DFT results

[r2SCAN] hexagonal Zr6ZnSn2 [P-62m, #189] (remark: metallic, and in good metals electrons carry most of the heat): ratio of bulk to shear moduli (K/G) = 1.87, longitudinal elastic wave velocity (v_l) = 5.17 km/s, shear sound velocity = 2.89 km/s, average sound speed v_avg = 3.22 km/s, θ_D = 341 K, amorphous limit of the lattice thermal conductivity = 0.77 W/m-K
[r2SCAN] La3MgC4 [C2/m] (remark: metallic, and in good metals electrons carry most of the heat): ratio of bulk to shear moduli (K/G) = 1.78, longitudinal elastic wave velocity (v_l) = 4.83 km/s, shear sound velocity = 2.74 km/s, average sound speed v_avg = 3.04 km/s, θ_D = 346 K, amorphous limit of the lattice thermal conductivity = 0.84 W/m-K
[r2SCAN] hexagonal RbSr(CO3)F [P-6m2, #187]: ratio of bulk to shear moduli (K/G) = 2.02, longitudinal elastic wave velocity (v_l) = 4.78 km/s, shear sound velocity = 2.61 km/s, average sound speed v_avg = 2.91 km/s, θ_D = 340 K, amorphous limit of the lattice thermal conductivity = 0.86 W/m-K
[r2SCAN] monoclinic Rh2Pd2Pt3 [C2/m, #12] (remark: metallic, and in good metals electrons carry most of the heat): ratio of bulk to shear moduli (K/G) = 2.54, longitudinal elastic wave velocity (v_l) = 4.60 km/s, shear sound velocity = 2.34 km/s, average sound speed v_avg = 2.62 km/s, θ_D = 317 K, amorphous limit of the lattice thermal conductivity = 0.86 W/m-K